First-principles data

We ran r²SCAN+rVV10 on ZrH₂(101) (I4/mmm) grown on PdHg(110) (P4/mmm) and found that its work of separation is 2.09 J/m2, its minimum interfacial distance is 1.97 angstrom and its work function difference (film minus the substrate) is -0.76 eV.
We ran r²SCAN+rVV10 on CuSbAsTe [R-3m] and found that its C_abs/V of a small sphere in water (400–700 nm) is 11 μm²/μm³ and its C_abs/V of a small sphere in water (700–1350 nm) is 9.6 μm²/μm³.
When Ba₂CaSn₂Sb₄ [C2/m, #12] is calculated with r²SCAN+rVV10, the C_abs/V of a small sphere in water (400–700 nm) is 12 μm²/μm³ and the C_abs/V of a small sphere in water (700–1350 nm) is 7.4 μm²/μm³.
When Ti₂PtC [R3̄m, #166] is calculated with r2SCAN meta-GGA, the reflectance at 450 nm is 49 %, the reflectance at 550 nm is 45 %, the reflectance at 633 nm is 41 % and the reflectance at 650 nm is 42 %.